When GaTi4Se4S4 in F-43m is calculated with DFT (r2SCAN), the calculated electronic band gap is 0.08 eV.